compound	space group	system	observed	theory	remark	result
Bi2Cu2O2TeSe	P4mm	-	-	r²SCAN with spin–orbit coupling	The undoped crystal's own electrons and holes change the coefficient by 10 μV/K or more up to 10²⁰ per cm³ at 300 K, up to 10²⁰ at 600 K and up to 10²¹ at 900 K, and the second set's often at heavier doping and lower temperature too. Those values, of which some even have their sign reversed, hang on the gap, and on giving electrons and holes the same relaxation time. r2SCAN can close a real gap. HSE06 gives these bands a gap of 0.24 eV	intrinsic thermopower at 600 K with a scattering rate proportional to the density of states -78 μV K⁻¹; intrinsic thermopower at 900 K with a scattering rate proportional to the density of states -61 μV K⁻¹
CuPd₂Y₂	Immm	-	-	DFT-r2SCAN	-	occupation n_4d per Y atom 2.0; normalized first moment of the occupied Y 4d projected density of states about E_F -2.43 eV; occupation n_4d per Pd atom 9.3; normalized first moment of the occupied Pd 4d projected density of states about E_F -3.65 eV; occupation n_3d per Cu atom 9.7; normalized first moment of the occupied Cu 3d projected density of states about E_F -2.70 eV
KTl2NbO4	Pmn21	-	-	r²SCAN+rVV10	-	convex hull distance ΔE_hull 93 meV atom⁻¹; cohesion energy 4.91 eV atom⁻¹; density 5.83 g cm⁻³; SOC-corrected formation energy -1.897 eV atom⁻¹
HfPu₂Rb₂Se₆	C2/m	-	-	r²SCAN+rVV10 shifted to the HSE06 gap	-	computed offset of the absorption onset above the band gap 0.80 eV; photon energy at which the direct absorption coefficient reaches 10 μm⁻¹ 2.63 eV; direct absorption coefficient at 589 nm 0.00 per μm; ideal solar cell efficiency for a 0.5 μm thick absorber with direct absorption only 9.5 %
Al₅RhY	P4/mmm	-	-	DFT-r2SCAN	-	occupation n_4d per Y atom 2.7; normalized first moment of the occupied Y 4d projected density of states about E_F -2.59 eV; occupation n_4d per Rh atom 8.5; normalized first moment of the occupied Rh 4d projected density of states about E_F -3.53 eV; occupation n_3p per Al atom 2.0; normalized first moment of the occupied Al 3p projected density of states about E_F -3.43 eV
Zn2SiO4	R-3	-	linear thermal expansion coefficient 3.18 10⁻⁶/K (298 to 1273 K), Grüneisen parameter 0.52 (willemite, high-temperature limit, thermal expansion)	DFT-r2SCAN	-	average linear thermal expansivity at T = 300 K 0.6 ppm/K; average linear CTE (300–1000 K) 2.0 ppm/K; fully quasi-harmonic thermal expansion coefficient at 300 K 0.5 ppm/K; mode-averaged Grüneisen parameter ⟨γ⟩ at T = 300 K 0.10; thermal pressure coefficient γ_V at 300 K 0.22 MPa/K; zero-point volume expansion 0.62 % of volume
Cs9(CN)2I7	Immm	-	-	DFT-r2SCAN	-	E_f -1.34 eV atom⁻¹
ScBaO₂F	P4/mmm	-	-	DFT-r2SCAN	-	Fröhlich polaron constant α of conduction electrons 3.78; E_b (electron polaron) 223 meV; Fröhlich α (holes) 5.34; stabilisation energy of the hole polaron 307 meV; average energy of the polar longitudinal-optic modes 55 meV
C₁₂H₁₈MnO₁₄S₂	P1̄	-	-	DFT-HSE06	-	computed energy gap 3.02 eV
In₆IrRh₅	P2/m	-	-	DFT-r2SCAN	-	plasma frequency 4.89 eV; v_F,rms 6.96 ×10⁵ m/s; product of resistivity and mean free path 15.5 ×10⁻¹⁶ Ω m²; ω_p,min 4.11 eV; highest plasma frequency ω_p in any direction 5.98 eV; ρ_0λ along the best axis 9.58 ×10⁻¹⁶ Ω m²
Be3Zn3S4Te2	P3m1	+0.75% biaxial strain in the (0001) plane	-	r²SCANh	-	computed energy gap 2.42 eV
In₀.₂Ge₀.₂Te₀.₆ glass	-	-	-	r²SCAN+rVV10	a learned potential made the glass; this method failed its lab check; its conductivities tend to be low	κ_AF at 100 K 0.133 W/(m·K); κ_AF at 150 K 0.139 W/(m·K); κ_AF at 200 K 0.141 W/(m·K); κ_AF at 250 K 0.142 W/(m·K); κ_AF at 400 K 0.143 W/(m·K); κ_AF at 500 K 0.143 W/(m·K)